Computed values

- D022 HfAl$_{3}$: MACE-MPA-0 (machine-learned potential) unit cell volume 135.0 Å³, number of atoms in the cell 8
- Li2TeO3 in P321: MACE-MPA-0 (machine-learned potential) unit cell volume 155.8 Å³, number of formula units Z 2, volume per atom 12.98 Å³
- rhombohedral Cd$_{4}$ZnSTe$_{4}$ in R3m, rhombohedral: PBEsol cell volume (hexagonal axes) 926.6 Å³, number of formula units Z 3, volume per atom 30.89 Å³
- RhOCl in Pmmn: optB86b-vdW volume of the unit cell (Z = 2) 97.56 Å³
- rock-salt CoO in Fm-3m: BLYP unit cell volume (8 atoms) 77.52 Å³, volume per atom 9.690 Å³
- β-Li$_{3}$Sb: PBE unit cell volume 281.1 Å³, number of formula units Z 4
- cubic Ga$_{4}$Bi$_{3}$As in P$\bar{4}$3m, cubic: r2SCAN+rVV10 unit cell volume 232.5 Å³, number of formula units Z 1
- stibnite Sb$_{2}$S$_{3}$ in Pnma, orthorhombic: PBE unit cell volume 532.4 Å³, number of atoms in the cell 20
- monoclinic Mg$_{4}$SiS$_{6}$ in Cc, monoclinic: r2SCAN cell volume V 946.0 Å³, number of formula units Z 4
- orthorhombic Be$_{2}$PdO$_{4}$ in Cmmm, orthorhombic: SevenNet-l3i5 (machine-learned potential) unit-cell volume 122.9 Å³, number of atoms in the cell 14
- Nb4Rh4As3P in Pm: PBEsol volume of the unit cell 177.9 Å³, number of formula units Z 1, volume per atom 14.83 Å³
- Ag3AlGa2O6 in C2/m: MS-PBEl unit cell volume (Z = 2) 285.8 Å³
- monoclinic Sc$_{2}$GaZr$_{3}$N$_{6}$ in C2/m, monoclinic: vdW-DF3-opt2 cell volume (Z = 2) 276.3 Å³
- TlSmO2 in R-3m: r2SCAN+rVV10 unit-cell volume (hexagonal axes, Z = 3) 212.0 Å³
- Nb2Ir2InBi in I-42d: r2SCAN unit cell volume 491.3 Å³, number of atoms in the cell 24
- monoclinic SrCuC in C2/m, monoclinic: r2SCAN cell volume 246.8 Å³, number of formula units Z 4
- keatite (SiO$_{2}$): non-SCC DFTB (tight binding) conventional cell volume 482.9 Å³, number of formula units Z 12, volume per atom 13.41 Å³
- cubic diamond (C): PET-OMAD-S (machine-learned potential) volume of the unit cell 44.91 Å³, number of atoms in the cell 8
- hexagonal Li$_{3}$PdGa$_{2}$Al$_{3}$ in P$\bar{6}$2m, hexagonal: BEEF-vdW unit cell volume 141.6 Å³, number of atoms in the cell 9
- tetragonal LaCu$_{2}$BiO$_{2}$Se$_{2}$ in P4mm, tetragonal: SevenNet-l3i5 (machine-learned potential) conventional cell volume (Z = 1) 145.7 Å³
- rhombohedral Ba$_{2}$PdSe in R$\bar{3}$m, rhombohedral: r2SCAN+rVV10 unit cell volume (hexagonal axes) 419.7 Å³, number of atoms in the cell 12, volume per atom 34.98 Å³
- trigonal SnReS$_{2}$Se$_{2}$ in P$\bar{3}$m1, trigonal: rev-vdW-DF2 conventional cell volume 129.8 Å³, number of atoms in the cell 6, volume per atom 21.64 Å³
- tetragonal VPd$_{6}$Bi in P4/mmm, tetragonal: r2SCAN cell volume (8 atoms) 127.4 Å³, volume per atom 15.92 Å³
- tetragonal Cs$_{2}$TiWN$_{4}$ in I$\bar{4}$, tetragonal: r2SCAN cell volume 323.8 Å³, number of atoms in the cell 16